DFT results

When vanadium substituting for Sn in ordered MgSn₀.₅Si₀.₅As₂ (I4̄) is calculated with r²SCAN+rVV10 with HSE06 band edges, the number of unpaired electrons (q = +1) is 0.00, the number of unpaired electrons (q = 0) is 1 and the number of unpaired electrons (q = -1) is 2.

When Ru₇Ta (P6̄m2) is calculated with r²SCAN, the partial DOS of Ta 5d states at EF per eV and Ta atom is 0.52 and the partial DOS of Ru 4d states at EF per eV and Ru atom is 0.98.